Calculated properties

Task: estimate the r2SCAN+rVV10 result for a-Si–N (58 at.% Si and 42 at.% N, 2.467 g/cc) (remark: a learned potential made the glass; this method failed its lab check; its conductivities tend to be low).
Answer: kAF (T = 600 K) 1.10 W/(m·K)

Q: What does r2SCAN+rVV10 give for LaAc2ThBi4 (space group P2/m)?
A: The lanthanum electric field gradient (Vzz) is 0.50 ×10²¹ V/m², the ηQ(La) is 0.07, the absolute value of the nuclear quadrupole coupling constant of lanthanum is 2.49 MHz, the highest La NQR frequency is 0.533 MHz, the thorium electric field gradient (Vzz) is -1.90 ×10²¹ V/m² and the ηQ(Th) is 0.20.

Task: estimate the r2SCAN result for trigonal Sn3Ge7Si2 (space group P3m1, no. 156).
Answer: lattice parameter a 4.115 Å and c-axis length 20.64 Å

Q: What does HSE06+D3 give for rhombohedral Sc2SSe2 (space group R-3m, no. 166)?
A: The lowest optical phonon frequency at Γ (imaginary shown as negative) is 64.71 1/cm.

Task: estimate the MACE-MPA-0 (machine-learned potential) result for orthorhombic Al2Ru3Si (space group Cmmm, no. 65) (+3% isotropic strain within the (100) plane).
Answer: E_strain 28.57 meV atom⁻¹ and mean in-plane stress (negative in compression) 10.63 GPa

Task: estimate the r2SCAN shifted to the HSE06 gap result for hexagonal Y3Ca2Si3O13 (space group P6_3/m, no. 176).
Answer: refractive index extrapolated to infinite wavelength 1.90, clamped-ion dielectric permittivity ε(∞) 3.61, 589 nm refractive index 1.86, optical birefringence (λ → ∞) 0.120, birefringence Δn at 589 nm 0.108 and threshold energy for direct absorption of 1 per micrometer 1.48 eV

Q: What does r2SCAN+rVV10 give for SrGaBi2 (space group P4/nmm)?
A: The formation energy per atom is -0.47 eV/atom.

Task: estimate the r2SCAN+rVV10 result for monoclinic Ni2TaTe3 (space group P2_1/m, no. 11).
Answer: Drude plasma frequency 1.94 eV, Fermi velocity vF (rms) 3.01 ×10⁵ m/s, bulk resistivity × electron mean free path 42.5 ×10⁻¹⁶ Ω m², minimum plasma energy ħω_p 0.65 eV, largest principal plasma frequency 3.04 eV and ρλ product along the best axis 18.0 ×10⁻¹⁶ Ω m²

Q: What does r2SCAN with HSE06 band edges give for a Nb dopant on a W site in orthorhombic WMg3N4 (space group Pmn2_1, no. 31)?
A: The triple donor level (+3/+2) below Ec is 4.65 eV, the acceptor level (0/-1) above Ev is 0.99 eV and the acceptor level (0/-1) below Ec is 3.84 eV.

Task: estimate the r2SCAN result for orthorhombic In2Ag2Sr (space group Pnma, no. 62).
Answer: D(EF) 0.50 per eV per atom

Task: estimate the r2SCAN+rVV10 result for monoclinic FeYCsS3 (space group P2_1/m, no. 11).
Answer: cesium electric field gradient (Vzz) -8.51 ×10²¹ V/m², ηQ(Cs) 0.59, absolute value of the nuclear quadrupole coupling constant of cesium 0.706 MHz, highest Cs NQR frequency 0.146 MHz, yttrium electric field gradient (Vzz) 3.51 ×10²¹ V/m² and ηQ(Y) 0.32

Task: estimate the r2SCAN result for monoclinic RuRhSr2O6 (space group C2/m, no. 12).
Answer: highest spin moment in any atom-centred sphere 1.46 Bohr magnetons

Q: What does PBEsol give for monoclinic NiRuTaSi3 (space group Cm, no. 8)?
A: The volume is 14.9 Å³ per atom.

Task: estimate the r2SCAN result for the (001) surface of NbPd6Ag (space group Cmmm).
Answer: electron work function 4.58 eV

Q: What does r2SCAN give for AuCu3-type In3Tm?
A: The Bader partial charge averaged over Tm sites is 1.38 e and the Bader partial charge averaged over In sites is -0.46 e.

Task: estimate the r2SCAN result for Cu5Au6Ga (space group P2/m) (remark: metallic, and in good metals electrons carry most of the heat).
Answer: ratio of bulk modulus to shear modulus 5.88, vl 3.57 km s⁻¹, shear wave velocity 1.33 km s⁻¹, Debye velocity 1.51 km s⁻¹, Debye temperature 183 K and minimum phonon thermal conductivity 0.57 W/(m·K)

Task: estimate the r2SCAN+U and HSE06 result for melilite-type MnSr2Si2O7.
Answer: max. longitudinal piezo coefficient e 0.08 C/m2, largest longitudinal piezoelectric modulus d 0.9 pC/N, maximum shear piezoelectric response d_shear 3.1 pC/N, absolute hydrostatic piezoelectric constant dh 0.0 pC/N, longitudinal piezoelectric g constant maximised over direction 11.3 mV m/N and highest electromechanical coupling constant K² (thickness mode) 0.1 %

Q: What does r2SCAN+rVV10 give for Fm-3m PbTe(110) with a P2_1/c LaTaO4(100) overlayer?
A: The work of separation is 0.490 J m-2, the shortest film–substrate distance is 2.43 Å and the interface dipole potential is -0.392 eV.

Q: What does HSE06 give for a Zr dopant on a Hf site in a-Al–Hf–O (25 at.% Al, 12.5 at.% Hf and 62.5 at.% O) (averaged over sites) (remark: this method missed its lab check; a learned potential made the glass; only 1 of 6 sites gave a value)?
A: The vertical (Franck–Condon) 0 → +1 transition level above the VBM is -0.49 eV and the vertical trap depth below the conduction band edge for q = 0 → +1 is 6.00 eV.

Task: estimate the r2SCAN+SOC result for Sc4CoZn3 (space group P4/mmm).
Answer: Co orbital moment for magnetization along the c axis 0.044 Bohr magnetons and local orbital moment on Co for spin quantisation along the a axis 0.047 Bohr magnetons

Task: estimate the HSE06 result for monoclinic NaLiNiPO4F (space group P2_1/c, no. 14).
Answer: calculated E_gap 5.75 eV

Q: What does r2SCAN give for monoclinic Er2HoLi3Se6 (space group C2/m, no. 12)?
A: The splitting of the top two valence bands is 0.00 eV.

Task: estimate the r2SCAN+D4 result for monoclinic C6O3N6 (space group P2_1, no. 4).
Answer: B0 9 GPa

Q: What does PBEsol give for tetragonal Fe3GeAl2 (space group P4/mmm, no. 123) (remark: without LO-TO splitting)?
A: The highest phonon wavenumber at q = 0 (without LO–TO splitting) is 352 1/cm.